Simulation summary

Q: What does r2SCAN+U give for Ba2ZrMoO6 (space group I4/mmm)?
A: The 50 K vibrational entropy is 18 J/(mol K), the 100 K vibrational entropy is 66 J/(mol K), the 200 K vibrational entropy is 162 J/(mol K), the 298 K vibrational entropy is 238 J/(mol K), the 600 K vibrational entropy is 394 J/(mol K) and the 1000 K vibrational entropy is 517 J/(mol K).

Task: estimate the r2SCAN+U result for monoclinic FeNbO4 (space group P2/c).
Answer: 50 K vibrational entropy 3.6 J/(mol K), 100 K vibrational entropy 19.8 J/(mol K), 200 K vibrational entropy 63.0 J/(mol K), 298 K vibrational entropy 103.2 J/(mol K), 600 K vibrational entropy 192.6 J/(mol K) and 1000 K vibrational entropy 265.2 J/(mol K)

Q: What does DFT-r2SCAN give for La1 N1 Ni1 Si1 (space group P4/nmm)?
A: The energy above hull (E_hull) is 0.0 meV per atom, the cohesive energy is 5.71 eV atom⁻¹, the density of states at the Fermi energy is 0.46 per eV per atom, the γ_band is 4.32 mJ/(mol K²) and the density is 6.53 g/cm³.

Task: estimate the PBEsol+DMFT result for ZrCoGe (space group Pnma).
Answer: Sommerfeld constant 6.429 mJ/(mol K²)

Q: What does DFT-r2SCAN give for Pd3 Se8 (space group R-3)?
A: The energy above hull (E_hull) is 32 meV per atom, the cohesive energy is 3.19 eV atom⁻¹, the density of states at the Fermi energy is 0.58 per eV per atom, the γ_band is 15.2 mJ/(mol K²) and the density is 6.67 g/cm³.

Q: What does DFT-r2SCAN give for MoAs2 (space group C2/m)?
A: The softest optical mode frequency at q = 0 (negative if unstable) is 141.6 1/cm, the direction-averaged CLTE at room temperature is 8.205 ppm/°C, the mode-averaged Grüneisen parameter at room temperature is 1.603, the heat capacity at constant pressure (300 K) is 71.01 J/(mol K) and the absolute entropy at 298.15 K is 87.99 J/(mol K).

Task: estimate the r2SCAN+rVV10 result for La4 Se3 Sn1 (space group I4/mmm).
Answer: energy above hull (E_hull) 0.0 meV per atom, cohesive energy 5.52 eV atom⁻¹, density of states at the Fermi energy 0.41 per eV per atom, γ_band 7.84 mJ/(mol K²), density 6.30 g/cm³ and formation enthalpy with spin-orbit coupling -1.959 eV atom⁻¹

Task: estimate the DFT-r2SCAN result for KNaPrNbO5 (space group P4/nmm).
Answer: 50 K vibrational entropy 18.9 J/(mol K), 100 K vibrational entropy 62.1 J/(mol K), 200 K vibrational entropy 146.7 J/(mol K), 298 K vibrational entropy 213.3 J/(mol K), 600 K vibrational entropy 352.8 J/(mol K) and 1000 K vibrational entropy 462.6 J/(mol K)